DFT results

BaLaFe$_2$O$_6$ in Fm$\bar{3}$m was studied in r2SCAN meta-GGA, where its total magnetic moment equals 0.00 μB per formula unit.
Within r2SCAN meta-GGA, SmPtSi in I41md (remark: 4f moments left out) is found to have a total magnetic moment of 0.00 μB per formula unit.
full-Heusler MoCo$_2$Ge was studied in DFT (PBEsol) (remark: another spin order may be lower), where its total magnetic moment equals 2.27 μB per formula unit.
Within optB88-vdW, CoAg in P$\bar{6}$m2 (remark: another spin order may be lower) is found to have a total magnetic moment of 1.66 μB per formula unit.
Within r2SCAN meta-GGA, Na$_6$MgCH$_4$I$_8$ in Pmm2 is found to have a total magnetic moment of 0.00 μB per formula unit.
Mg$_3$Zn$_3$N$_4$ in P3m1 was studied in HSE06 hybrid DFT, where its total magnetic moment equals 0.00 μB per formula unit.
CrPd$_4$ in I4/m was studied in r2SCAN+SOC (remark: not the ground state), where its total magnetic moment equals 3.53 μB per formula unit.
AcRh in Cmcm was studied in r2SCAN meta-GGA, where its total magnetic moment equals 0.00 μB per formula unit.
Within r2SCAN meta-GGA, Mg2Al4ZrTiN8 in P1 is found to have a total magnetic moment of 0.00 μB per formula unit.
Within r2SCAN meta-GGA, Pt$_2$Pb$_2$Te in P6$_3$mc is found to have a total magnetic moment of 0.00 μB per formula unit.
Rh$_2$ZrIn in Fm$\bar{3}$m was studied in r2SCAN meta-GGA (remark: the magnetic order is undecided), where its total magnetic moment equals 0.46 μB per formula unit.
Within DFT (PBEsol), FePd$_5$ in P4/mmm (remark: another spin order may be lower) is found to have a total magnetic moment of 4.19 μB per formula unit.